Computed values

With r²SCAN, we obtain for CuAu-I GaAlAs2 (temperature: 300) a highest directional κ_L at 300 K (r2SCAN) of 45.19 W/m-K, a κ_L (avg., isotopically pure, 300 K, r2SCAN-BTE) of 43.88 W/m-K, a relative weight of four-phonon processes in the scattering of heat-conducting phonons at 300 K (r2SCAN Boltzmann transport) of 10.0 %, a r2SCAN BTE mean free path Λ_50 at 50% thermal conductivity accumulation at 300 K of 241.8 nm, a phononic thermal conductivity κ_ph parallel to the crystallographic a axis at 300 K from the BTE at the r2SCAN level of 45.19 W/m-K and a b-axis lattice thermal conductivity at 300 K from the Boltzmann transport equation with r2SCAN of 45.19 W/m-K. Experimentally, Al0.5Ga0.5As (alloy, F-43m) has a thermal conductivity of 11 W/(m K) (alloy).